Calculated properties

tetragonal CsRbGe2Cl6 (P4/mmm); MACE-MPA-0 (machine-learned potential); conventional cell volume (10 atoms): 302.8 Å³
monoclinic PdSe2Br (P2/m); r²SCAN; conventional cell volume: 92.56 Å³; number of atoms in the cell: 4; volume per atom: 23.14 Å³
LaCoSi3 (Fmm2); GGA-PBEsol (remark: doubtful: it relaxed to a cell whose proportions differ from the given one's by over 8%); conventional cell volume (Z = 4): 327.3 Å³
rhombohedral KYSSe (R3m); PET-OMat-S (machine-learned potential); conventional cell volume (hexagonal axes): 333.8 Å³; number of atoms in the cell: 12
orthorhombic NaPd3GeP (Imm2); r²SCAN; conventional cell volume (24 atoms): 406.6 Å³
tetragonal intermetallic PtCuAl4 (I422); RPBE; conventional cell volume: 191.6 Å³; number of atoms in the cell: 12
AlB2-type YB2; r²SCAN; conventional cell volume (Z = 1): 36.44 Å³; volume per atom: 12.15 Å³
trigonal lutetium oxide (Lu2O3) (P-3m1); PET-OMat-S (machine-learned potential); conventional cell volume: 63.32 Å³; number of atoms in the cell: 5
hexagonal lutetium indium sulfide (LuInS2) (P63/mmc); MACE-MPA-0 (machine-learned potential); conventional cell volume: 198.8 Å³; number of formula units Z: 2
orthorhombic strontium cadmium bismuth antimonide (Sr2CdBiSb) (Cmc21); LDA; conventional cell volume (Z = 4): 637.7 Å³; volume per atom: 31.89 Å³
NaHSe (P21/m); PBE0; conventional cell volume (6 atoms): 117.8 Å³; volume per atom: 19.63 Å³
monoclinic niobium tungsten titanium oxide (NbWTi2O8) (Cm); GGA-PBEsol; conventional cell volume: 278.3 Å³; number of formula units Z: 2
rock-salt ZrN (Fm-3m); r²SCAN; conventional cell volume (8 atoms): 96.45 Å³
HfSe2 (R-3m); LDA; conventional cell volume (hexagonal axes): 217.5 Å³; number of atoms in the cell: 9; volume per atom: 24.17 Å³
tetragonal lead zirconium titanium oxide (Pb2ZrTiO6) (P4mm); GGA-PBE; conventional cell volume (10 atoms): 140.8 Å³
triclinic calcium titanium oxide (Ca4Ti4O11) (P1); r2SCAN+U; conventional cell volume (Z = 1): 226.3 Å³
PtCu (Cmmm); MEAM (force field); conventional cell volume: 217.5 Å³; number of formula units Z: 8
tetragonal barium cadmium oxide (Ba2CdO3) (I4/mmm); r²SCAN; conventional cell volume: 227.1 Å³; number of atoms in the cell: 12; volume per atom: 18.93 Å³
monoclinic potassium magnesium bromide (KMgBr3) (Pm); r²SCAN; conventional cell volume: 169.0 Å³; number of atoms in the cell: 5
cubic Y2O3 (Ia-3); rVV10; conventional cell volume (80 atoms): 1223 Å³
IrS2 (P-3m1); r²SCAN; conventional cell volume: 52.92 Å³; number of formula units Z: 1; volume per atom: 17.64 Å³
AlB2-type NbB2 (P6/mmm); r²SCAN; conventional cell volume: 27.70 Å³; number of atoms in the cell: 3; volume per atom: 9.233 Å³
Lu3CuS3Te2 (P-62m); MACE-MPA-0 (machine-learned potential); conventional cell volume (Z = 1): 325.7 Å³
cubic intermetallic PdCd3 (Pm-3m); PET-MAD-S 1.6 (machine-learned potential); conventional cell volume (Z = 1): 74.56 Å³